Simulation summary

1. orthorhombic ordered TaGe0.5Si1.5 in Amm2, #38: BLYP conventional cell volume (12 atoms) 192.5 Å³